Crystal & Space group & Case & Functional & Remark & Result \\
\hline
Ti$_4$HfRu & #123 & - & DFT-r2SCAN & - & near-Fermi-level density of states (DOS, window half-width ≈ 0.2 eV) 1.116 states/eV per atom; Drude plasma energy ħω_p averaged over directions 4.242 eV; Drude plasma frequency for light polarized in the basal plane 4.726 eV; Drude plasma frequency for light polarized along c 3.049 eV; (ρλ)_avg over directions 9.711 10⁻¹⁶ Ω m²; product of resistivity and electron mean free path in the ab plane 7.818 10⁻¹⁶ Ω m² \\
Nb$_2$MoZn & #123 & (110) facet, 6.9 Å film & DFT-PBEsol & - & near-Fermi-level density of states (DOS, window half-width ≈ 0.2 eV) 0.990 states/eV per atom \\
Ti3Nb3Ir2 & Pmm2 & - & r2SCAN+D3(BJ)-ATM+SOC & - & near-Fermi-level density of states (DOS, window half-width ≈ 0.2 eV) 0.801 states/eV per atom \\
LiCuAg$_3$Zn$_4$ & #44 & +1.5% biaxial strain in the (010) plane, other dimensions held & optB88-vdW & - & near-Fermi-level density of states (DOS, window half-width ≈ 0.2 eV) 0.275 states/eV per atom \\
Pt$_2$AgNiSi$_4$ & #6 & - & BLYP & - & near-Fermi-level density of states (DOS, window half-width ≈ 0.2 eV) 0.321 states/eV per atom \\
Sr$_2$Cu$_3$O$_5$ & #65 & -0.8% uniaxial strain along [100] & DFT-PBEsol & - & near-Fermi-level density of states (DOS, window half-width ≈ 0.2 eV) 0.313 states/eV per atom; strain energy 0.531 meV/atom; tension-positive uniaxial stress -1.559 GPa \\
Pd$_2$Ge & #129 & - & MS0 & - & near-Fermi-level density of states (DOS, window half-width ≈ 0.2 eV) 0.163 states/eV per atom; ΔE (vs. P-62m phase) 60.17 meV/atom \\
Ga$_3$B$_2$P$_3$Sb$_2$ & #160 & - & DFT-HSE06 & - & near-Fermi-level density of states (DOS, window half-width ≈ 0.2 eV) 0.084 states/eV per atom \\
Tl$_2$SnPbSe$_3$ & #8 & on the lattice of Tl2SnPbS3 & DFT-r2SCAN & - & near-Fermi-level density of states (DOS, window half-width ≈ 0.2 eV) 0.015 states/eV per atom \\
ZrPtNi4 & F-43m & at 2.5 GPa & DFT (LDA) & - & near-Fermi-level density of states (DOS, window half-width ≈ 0.2 eV) 1.045 states/eV per atom \\
CeSn & #194 & - & DFT-PBEsol & - & near-Fermi-level density of states (DOS, window half-width ≈ 0.2 eV) 3.667 states/eV per atom; Fermi-surface average of v$_F$ 0.636 10⁵ m/s \\
NbPtSe$_2$Te$_2$ & #164 & - & HLE17 & - & near-Fermi-level density of states (DOS, window half-width ≈ 0.2 eV) 0.434 states/eV per atom \\
Ru$_2$CuAl & #225 & - & WC & - & near-Fermi-level density of states (DOS, window half-width ≈ 0.2 eV) 1.215 states/eV per atom; Fermi-surface average of v$_F$ 3.596 10⁵ m/s \\
SrMgPtGe$_2$ & #119 & - & DFT (LDA) & - & near-Fermi-level density of states (DOS, window half-width ≈ 0.2 eV) 0.347 states/eV per atom \\
HfTaB$_4$ & #191 & (11-20) facet, 7.8 Å film & r2SCAN+SOC & - & near-Fermi-level density of states (DOS, window half-width ≈ 0.2 eV) 0.199 states/eV per atom \\
PdPtIn$_2$ & #225 & - & DFT-PBEsol & - & near-Fermi-level density of states (DOS, window half-width ≈ 0.2 eV) 0.353 states/eV per atom; Fermi-surface average of v$_F$ 10.09 10⁵ m/s; Voigt–Reuss–Hill shear modulus 29.13 GPa; VRH-averaged elastic modulus E 82.07 GPa; elastic stiffness coefficient c$_{11}$ 165.4 GPa; elastic stiffness coefficient c$_{12}$ 142.5 GPa \\
Mo$_2$IrO$_6$ & #164 & - & DFT-r2SCAN & not the ground state & near-Fermi-level density of states (DOS, window half-width ≈ 0.2 eV) 0.161 states/eV per atom; electron spin polarization in an energy window around E$_F$ -13.44 %; Voigt–Reuss–Hill shear modulus 92.13 GPa; VRH-averaged elastic modulus E 250.4 GPa; elastic stiffness coefficient c$_{11}$ 427.2 GPa; elastic stiffness coefficient c$_{12}$ 265.8 GPa \\
CoAuCu$_4$Sn$_6$ & #164 & (10-10) facet, 7.1 Å film & DFT-HSE06 & - & near-Fermi-level density of states (DOS, window half-width ≈ 0.2 eV) 0.480 states/eV per atom \\
HfZrAg & #129 & - & DFT (LDA) & - & near-Fermi-level density of states (DOS, window half-width ≈ 0.2 eV) 0.962 states/eV per atom \\
Hf$_4$Ru$_3$Zn & #123 & on the lattice of Hf4Fe3Zn & vdW-DF-cx & - & near-Fermi-level density of states (DOS, window half-width ≈ 0.2 eV) 0.251 states/eV per atom \\
Pd$_2$CuSn$_4$ & #166 & - & AM05 & - & near-Fermi-level density of states (DOS, window half-width ≈ 0.2 eV) 0.373 states/eV per atom \\
Mg2AgZn2Hg & C2/m & +2.25% biaxial strain in the (001) plane & BEEF-vdW & - & near-Fermi-level density of states (DOS, window half-width ≈ 0.2 eV) 0.313 states/eV per atom; direction-averaged in-plane stress σ$_{ip}$ (positive for tension) 2.299 GPa \\
TiNb$_2$Sn & #131 & - & LDA (VWN) & - & near-Fermi-level density of states (DOS, window half-width ≈ 0.2 eV) 1.597 states/eV per atom \\
ScNi$_5$ & #216 & -0.8% biaxial strain in the (111) plane & rSCAN & - & near-Fermi-level density of states (DOS, window half-width ≈ 0.2 eV) 1.296 states/eV per atom \\